Simulation summary

r2SCAN+rVV10 run on orthorhombic NaAgPbCl₄ (space group Imma, No. 74) finished: mean atomic volume = 27.0 Å3/atom